{"compound": "Na3AuTe2", "space_group": "R-3c, No. 167", "method": "r2SCAN+SOC", "energy separation of the spin-split valence bands [meV]": 0.00, "valence-band spin-splitting strength αv [eV Å]": 0.00, "conduction-band spin splitting [meV]": 0.00, "linear spin-splitting coefficient of the conduction band [eV Å]": 0.00}
{"compound": "Li3SrCuN2", "space_group": "Imma", "method": "r2SCAN", "density ρ [g/cc]": 3.46, "decomposition energy (negative if stable) [meV atom⁻¹]": 17, "crystal binding energy relative to isolated atoms [eV/atom]": 3.35}
{"compound": "Sr2Au5Al", "space_group": "I4mm, No. 107", "method": "r2SCAN", "interband ε2 averaged over 800–2500 nm": 28}
{"compound": "LaCdSi", "space_group": "P6_3/mmc, No. 194", "method": "PBEsol", "frequency of the lowest Γ-point optical mode (negative values denote imaginary frequencies) [cm-1]": 66.05}
{"compound": "Si(110)–TiNi interface", "method": "r2SCAN with HSE06 band edges", "remark": "this method failed its lab check", "barrier height ΦBn [eV]": 0.44, "barrier height ΦBp [eV]": 0.68}
{"compound": "Ca2RhTiO6", "space_group": "P21/c", "system": "at 300 K", "method": "r2SCAN", "a-axis lattice thermal conductivity of a single 100 nm grain [W/(m·K)]": 4.2, "intragrain lattice thermal conductivity along b for a grain size of 100 nm [W/(m·K)]": 4.3, "lattice thermal conductivity κL of an individual 100 nm crystallite along the c axis [W/(m·K)]": 4.7}
{"compound": "Ca2Pt7GaP3", "space_group": "I-4m2, No. 119", "method": "r2SCAN", "Ga quadrupolar coupling constant CQ (absolute value) [MHz]": 2.04, "highest Ga NQR frequency [MHz]": 1.02}
{"compound": "Li2GeO3", "space_group": "Cmc2_1, No. 36", "method": "G₀W₀@r2SCAN, before the exciton", "theoretical Eg (G0W0, no excitonic correction) [eV]": 7.00}